Computed values

formula & space group & theory & remark & energy of mixing from MoS2 and NbS2 in the R3m structure [meV/atom] \\
\hline
Nb$_3$MoS$_8$ & R3m & rev-vdW-DF2 & doubtful: it includes the strain energy of another functional's geometry & 4.855 \\